Simulation summary

Q: What does RS-DDH give for M'-lutetium tantalate?
A: The calculated band gap is 6.08 eV.

Task: estimate the r²SCAN result for intermetallic Sc<sub>4</sub>CoNi (space group C2/c).
Answer: energy of formation -0.20 eV per atom

Q: What does r²SCAN + SOC give for p-type carriers in CaLa<sub>2</sub>Te<sub>4</sub> (calcium lanthanum telluride) (space group I-42d)?
A: The Seebeck coefficient at 300 K (doping 1e+18 per cm³) is 461 μV/K, the Seebeck coefficient at 300 K (doping 1e+19 per cm³) is 266 μV/K, the Seebeck coefficient at 300 K (doping 1e+20 per cm³) is 107 μV/K and the Seebeck coefficient at 300 K (doping 1e+21 per cm³) is 49 μV/K.

Task: estimate the r²SCAN result for SrThO3 (space group Pnma).
Answer: bulk modulus 119 GPa

Task: estimate the RPBE result for rock salt thulium monotelluride (valence configuration includes 4f) (remark: the same as without the splitting, since it is a metal in RPBE).
Answer: highest phonon at Γ with LO-TO splitting 108 cm⁻¹
In experiments on it, the zone-centre LO phonon is 146 cm⁻¹ (IR reflectivity).

Q: What does r²SCAN give for intermetallic Cu<sub>2</sub>Au<sub>2</sub>Zn<sub>7</sub> (space group C2/m)?
A: The interband ε2 (3 eV) is 13 and the interband ε2 (5 eV) is 4.2.

Q: What does r²SCAN give for a-Si-Al-Ca-O-N (cation ratio Si:Al:Ca = 69:17:14, N/(N+O) = 0.25) (remark: a learned potential made the glass)?
A: The static dielectric constant is 6.82.

Q: What does r²SCAN with HSE06 band edges give for a Cd-on-Sb antisite defect in Cd<sub>2</sub>K<sub>3</sub>O<sub>6</sub>Sb (space group C2/m) (in the growth limit that most favours this defect)?
A: The formation energy with Fermi level at valence band top (charge -3) is 7.95 eV.